[r²SCAN+rVV10] K2Sc2SnSe6 [C2/m]: volume of the conventional unit cell (Z = 2) = 615.6 Å³
[PET-OMAD-S (machine-learned potential)] Al2GeS [I-42d, tetragonal]: volume of the unit cell (Z = 4) = 349.5 Å³, volume per atom = 21.84 Å³
[r²SCAN+U] NaMgPuCl6 [P-31c]: cell volume V = 479.5 Å³, number of formula units Z = 2
[optB88-vdW] ScAu4Sn [F-43m]: volume of the conventional unit cell = 497.5 Å³, number of atoms in the cell = 24
[PET-OMat-S (machine-learned potential)] AgAuLi2O4Pd2 [Pmm2, orthorhombic]: conventional cell volume = 257.4 Å³, number of formula units Z = 2
[optB88-vdW] B2 InY [Pm-3m]: cell volume V (2 atoms) = 53.08 Å³
[DFT-r2SCAN] Ag4O8STe [Cc, monoclinic]: cell volume (Z = 4) = 767.2 Å³, volume per atom = 13.70 Å³
[DFT-r2SCAN] GeN3P [Cc, monoclinic]: unit cell volume (20 atoms) = 239.8 Å³
[DFT-PBEsol] Ag4O5Te [P-1, triclinic]: volume of the unit cell (Z = 2) = 276.8 Å³, volume per atom = 13.84 Å³
[vdW-DF-cx] Cu2O2Sr [I41/amd, tetragonal]: unit-cell volume = 288.0 Å³, number of formula units Z = 4
[MACE-MPA-0 (machine-learned potential)] HfO4Sn [P-421m, tetragonal]: cell volume V (12 atoms) = 151.7 Å³
[DFT-PBEsol] MgPb2Te4Zn [Pm, monoclinic]: conventional cell volume = 291.3 Å³, number of formula units Z = 1
[DFT-PBEsol] tetragonal AlPt3 [P4/mbm, tetragonal]: unit cell volume (Z = 4) = 232.8 Å³
[HSE06+D3] As2Ba2FGa [Ibam, orthorhombic]: conventional cell volume (Z = 4) = 634.6 Å³, volume per atom = 26.44 Å³
[DFT-PBEsol] AlIr2Y [R-3m, rhombohedral]: unit-cell volume (hexagonal axes) = 613.1 Å³, number of atoms in the cell = 36, volume per atom = 17.03 Å³
[DFT (LDA)] C2Si3Sn3 [P3m1, trigonal]: unit cell volume (8 atoms) = 168.2 Å³